DFT results

Compound  Symmetry  Functional  Remark  Result
Co5Ir  P-62m  r2SCAN  -  net magnetic moment per formula unit 9.77 μB
BeB6C  C2/m  r2SCAN  -  total spin moment 0.00 μB/formula unit
RuIrCo  Pmm2  r2SCAN-L  another spin order may be lower  magnetic moment per formula unit 1.62 μB
Cs3NbCl8  P63mc  r2SCAN+rVV10  -  net magnetic moment 0.00 μB per formula unit
V5Mo4Fe  P4/mmm  r2SCAN  -  net magnetic moment per formula unit 0.00 μB
SrZrN2  P63/mmc  r2SCAN  -  magnetic moment per formula unit 0.00 μB
alpha-manganese tetrafluoride  -  r2SCAN+U  the magnetic order is undecided  magnetic moment 0.00 μB/formula unit
MnV2B4  Imm2  PBEsol  another spin order may be lower  net moment 1.85 μB/formula unit
ScSiTe3  P-31m  r2SCAN+rVV10  -  magnetic moment 0.00 μB/formula unit
PtCo4Ni  P3m1  LDA  another spin order may be lower  net magnetic moment 7.44 μB/formula unit
Bi4InS7  Cm  r2SCAN+rVV10  -  total spin moment 0.00 μB/formula unit
PbCaFeNbO6  F-43m  r2SCAN  another spin order may be lower  total spin moment 5.0 μB/formula unit
CaFeO2I  C2/m  r2SCAN+U  -  total spin moment per formula unit 0.00 μB
BaIrAgH6  F-43m  PBEsol  -  total magnetic moment per formula unit 0.00 μB
NdRh2Ge2  I4/mmm  PBEsol  doubtful; other calculations of this phase find no net moment  total magnetic moment 3.49 μB per formula unit
NaAuH2  R-3m  r2SCAN  -  total spin moment per formula unit 0.00 μB
Zr10Ga3Sb3  P-62m  r2SCAN  -  magnetic moment per formula unit 0.00 μB
SmLa2O4Cl  P4/mmm  HSE06  another spin order may be lower  net moment 5.00 μB/formula unit
Ba2PtSi2O7  P-421m  r2SCAN+rVV10  -  net moment 0.00 μB/formula unit
Ti2MnPtC  P4/mmm  r2SCAN  -  total magnetic moment 0.00 μB/formula unit
Fe6ZnGe  P4/mmm  r2SCAN  another spin order may be lower  net magnetic moment 14.70 μB/formula unit
TiCoAgAl  P4mm  vdW-DF-cx  -  total spin moment 0.00 μB/formula unit
FeAsO4  Cc  r2SCAN+U  -  total magnetic moment 0.00 μB/formula unit
ZnAs2O4 (zinc metaarsenite)  P21/c  r2SCAN+D4  -  net moment per formula unit 0.00 μB